Crystal, Symmetry, Theory, Result
BSnN₂Cl, "I-4m2, #119", DFT (PBEsol), conventional cell volume 133.8 Å³; number of atoms in the cell 10
RbCaScBr6, P-31c, r2SCAN+rVV10, volume of the conventional unit cell 644.8 Å³; number of formula units Z 2
CdZnSeTe, "P3m1, #156", PBE+D3, volume of the unit cell (4 atoms) 115.2 Å³
langbeinite K₂Mg₂(SO₄)₃, -, DFT (r2SCAN), unit cell volume (Z = 4) 978.1 Å³